Simulation summary

crystal & space group & functional & remark & piezoelectric strain coefficient (d14) [pC/N] \\
\hline
AlRhZrMg & F4̄3m, cubic & r2SCAN & signs depend on the cell's orientation & 11.7 \\